compound, source, volume of the unit cell [Å³]
"Ce3PdIn11 (P4/mmm, 15 atoms per cell)", measured, 371.5